Simulation summary

## Ti2SiN [R-3m]
PBEsol+DMFT results
largest screened d-shell local moment in the paramagnetic phase: 0.145 μ_B
max. instantaneous d moment: 1.557 μ_B
effective mass enhancement: 1.181

## Rh3NiGa2 [P-3m1], -1% uniaxial strain along [1-100]
PBEsol+DMFT results
largest screened d-shell local moment in the paramagnetic phase: 0.585 μ_B
max. instantaneous d moment: 1.189 μ_B
effective mass enhancement: 1.836

## Nb3Mn [Cmmm]
PBEsol+DMFT results
largest screened d-shell local moment in the paramagnetic phase: 0.854 μ_B
max. instantaneous d moment: 2.219 μ_B
effective mass enhancement: 1.460

## CuMoO4-III, (100) slab, film thickness 13.9 Å
PBEsol+DMFT results
remark: not the ground state
largest screened d-shell local moment in the paramagnetic phase: 0.889 μ_B
max. instantaneous d moment: 1.632 μ_B

## Sc2TiInO [P4/mmm], V substituting for Ti, 1 in 6
PBEsol+DMFT results
largest screened d-shell local moment in the paramagnetic phase: 2.446 μ_B
max. instantaneous d moment: 2.837 μ_B

## delta-WN [P-6m2], Co substituting for W, 1 in 18
PBEsol+DMFT results
largest screened d-shell local moment in the paramagnetic phase: 0.235 μ_B
max. instantaneous d moment: 1.352 μ_B

## MnB4 [Immm], ε_biax = +2.4% in the (100) plane, all other strains zero
PBEsol+DMFT results
largest screened d-shell local moment in the paramagnetic phase: 0.462 μ_B
max. instantaneous d moment: 1.817 μ_B
effective mass enhancement: 1.942

## Fe2Rh2Pt5 [Fmmm], (001) slab, film thickness 11.5 Å
PBEsol+DMFT results
largest screened d-shell local moment in the paramagnetic phase: 2.952 μ_B
max. instantaneous d moment: 3.082 μ_B

## MnIrCoSi [F-43m], at a pressure of 12 GPa
PBEsol+DMFT results
largest screened d-shell local moment in the paramagnetic phase: 3.437 μ_B
max. instantaneous d moment: 3.612 μ_B

## MoGe2 [P6222]
PBEsol+DMFT results
largest screened d-shell local moment in the paramagnetic phase: 0.000 μ_B
max. instantaneous d moment: 1.726 μ_B
effective mass enhancement: 1.073

## MoRu [Pm-3m]
PBEsol+DMFT results
largest screened d-shell local moment in the paramagnetic phase: 0.333 μ_B
max. instantaneous d moment: 1.814 μ_B
effective mass enhancement: 1.331

## LaNi2As2 [I4/mmm], ε_biax = -1.5% in the (001) plane
PBEsol+DMFT results
largest screened d-shell local moment in the paramagnetic phase: 0.050 μ_B
max. instantaneous d moment: 0.981 μ_B
effective mass enhancement: 1.195

## Mn3AsCl2Br [Pm], ε_biax = -1.5% in the (010) plane
PBEsol+DMFT results
largest screened d-shell local moment in the paramagnetic phase: 4.829 μ_B
max. instantaneous d moment: 4.847 μ_B

## Tl2AgRhH6 [P-3m1]
PBEsol+DMFT results
largest screened d-shell local moment in the paramagnetic phase: 0.000 μ_B
max. instantaneous d moment: 1.113 μ_B

## ordered Ti0.5Zr1.5Ga [Fmm2]
PBEsol+DMFT results
largest screened d-shell local moment in the paramagnetic phase: 0.259 μ_B
max. instantaneous d moment: 1.638 μ_B
effective mass enhancement: 1.092

## Fe6GaSn [P-6m2], on the lattice of Fe6GaGe
PBEsol+DMFT results
largest screened d-shell local moment in the paramagnetic phase: 1.561 μ_B
max. instantaneous d moment: 2.214 μ_B
effective mass enhancement: 4.034